Calculated properties

We ran r2SCAN on ThSiO₄ (space group No. 14) and found that its crystallographic density D_x is 7.21 g/cm3, its decomposition energy (negative if stable) is 13 meV/atom and its cohesive energy E_c is 7.25 eV per atom. When ThSiO4 (P21/c) is measured, the density is 7.1 g/cm³ (huttonite). When Co3InC (space group Pm-3m) is calculated with r2SCAN, the crystallographic density D_x is 9.00 g/cm3, the decomposition energy (negative if stable) is 98 meV/atom, the cohesive energy E_c is 4.74 eV per atom and the density of states at the Fermi energy is 0.36 per eV per atom. When TlSe (space group No. 139) is calculated with r2SCAN, the crystallographic density D_x is 8.57 g/cm3, the cohesive energy E_c is 2.64 eV per atom and the density of states at the Fermi energy is 0.369 per eV per atom. Experimentally, TlSe (tetragonal, I4/mcm) has a density of 8.15 g/cm³. We ran r2SCAN+rVV10 on BiRu₂O₅ (space group No. 11) and found that its crystallographic density D_x is 8.71 g/cm3, its decomposition energy (negative if stable) is 177 meV/atom and its cohesive energy E_c is 4.83 eV per atom. When Co₂₁B₆Sb₂ (space group No. 225) is calculated with r2SCAN, the crystallographic density D_x is 8.87 g/cm3, the decomposition energy (negative if stable) is 49 meV/atom, the cohesive energy E_c is 4.96 eV per atom and the density of states at the Fermi energy is 0.88 per eV per atom. When Ta₂Ni₃Ru₃ (space group No. 47) is calculated with r2SCAN, the crystallographic density D_x is 13.15 g/cm3, the decomposition energy (negative if stable) is 10 meV/atom, the cohesive energy E_c is 6.37 eV per atom and the density of states at the Fermi energy is 0.67 per eV per atom. When Pb2Bi (space group P-3m1) is calculated with r2SCAN, the crystallographic density D_x is 11.02 g/cm3, the decomposition energy (negative if stable) is 83 meV/atom, the cohesive energy E_c is 2.56 eV per atom and the density of states at the Fermi energy is 0.54 per eV per atom. We ran r2SCAN+rVV10 on Pb₂SnGeTe₄ (space group No. 74) and found that its crystallographic density D_x is 7.35 g/cm3, its decomposition energy (negative if stable) is 35 meV/atom and its cohesive energy E_c is 3.27 eV per atom. We ran r2SCAN on Ba₁₅CaO₄F₂₄ (space group No. 8) and found that its crystallographic density D_x is 4.70 g/cm3, its decomposition energy (negative if stable) is 48 meV/atom and its cohesive energy E_c is 5.38 eV per atom. When MgHgTe2 (space group I-42d) is calculated with r2SCAN+rVV10, the crystallographic density D_x is 5.86 g/cm3, the decomposition energy (negative if stable) is 15 meV/atom and the cohesive energy E_c is 2.47 eV per atom. When Fe₁₁Co₅ (space group No. 123) is calculated with r2SCAN, the crystallographic density D_x is 8.25 g/cm3, the decomposition energy (negative if stable) is 4 meV/atom, the cohesive energy E_c is 4.84 eV per atom and the density of states at the Fermi energy is 0.39 per eV per atom. When amorphous Si89La11 oxynitride with 65% N is calculated with r2SCAN+rVV10 (remark: a learned potential made the glass), the mass density ρ_m is 3.32 g/cm3. When Ti₃ZnN (space group No. 63) is calculated with r2SCAN, the crystallographic density D_x is 5.48 g/cm3, the decomposition energy (negative if stable) is -24 meV/atom, the cohesive energy E_c is 5.06 eV per atom and the density of states at the Fermi energy is 0.66 per eV per atom. We ran r2SCAN+rVV10 on α-B₆O and found that its crystallographic density D_x is 2.63 g/cm3, its decomposition energy (negative if stable) is -42 meV/atom and its cohesive energy E_c is 6.57 eV per atom. When it is measured, the density is 2.65 g/cm³ (B4C type, powder, calculated from cell for B12O2, X-ray density). When La3V2N6 (space group I4/mmm) is calculated with r2SCAN, the crystallographic density D_x is 6.58 g/cm3, the cohesive energy E_c is 6.06 eV per atom and the density of states at the Fermi energy is 0.25 per eV per atom. We ran r2SCAN+U on Y₃NiO₆ (space group No. 36) and found that its crystallographic density D_x is 5.30 g/cm3 and its decomposition energy (negative if stable) is 64 meV/atom. When SrAu₂GaSn (space group No. 129) is calculated with r2SCAN, the crystallographic density D_x is 9.59 g/cm3. When ReB2-type WB₂ (space group No. 194) is calculated with r2SCAN, the crystallographic density D_x is 11.93 g/cm3, the decomposition energy (negative if stable) is -33 meV/atom, the cohesive energy E_c is 7.15 eV per atom and the density of states at the Fermi energy is 0.11 per eV per atom. In experiments on WB2 (hexagonal), the density is 12.75 g/cm³. When ZnInAsTe (space group R3m) is calculated with r2SCAN+rVV10, the crystallographic density D_x is 5.64 g/cm3, the decomposition energy (negative if stable) is 10 meV/atom and the cohesive energy E_c is 2.91 eV per atom. We ran HSE06 on rocksalt CaO (uniaxial strain ε = -2.4% along [110]) and found that its crystallographic density D_x is 3.419 g/cm3, its mean NN distance is 2.377 Å, its d_min(Ca–first shell) is 2.377 Å, its maximum first-shell bond length around calcium is 2.411 Å and its average lateral strain is 0.526 %. When unstrained CaO (lime, periclase group, Fm-3m) is measured, the density is 3.345 g/cm³. We ran r2SCAN on MgCrVO₄ (space group No. 74) and found that its crystallographic density D_x is 4.34 g/cm3, its decomposition energy (negative if stable) is 3 meV/atom and its cohesive energy E_c is 5.73 eV per atom. We ran r2SCAN+rVV10 on HfOS (space group No. 129) and found that its crystallographic density D_x is 9.37 g/cm3, its decomposition energy (negative if stable) is 33 meV/atom and its cohesive energy E_c is 7.03 eV per atom. We ran r2SCAN on Co₂Pt (space group No. 139) and found that its crystallographic density D_x is 13.9 g/cm3. We ran r2SCAN+rVV10 on melt-quenched amorphous Hf₁₉.₄Ta₁₁.₉O₆₈.₇ (remark: a learned potential made the glass) and found that its dens. is 8.873 g/cm3, its elastic modulus (E) is 133 GPa, its avg. CN of cations is 6.22, its mean nearest-neighbour bond distance is 2.066 Å and its formation energy is -3.44 eV per atom.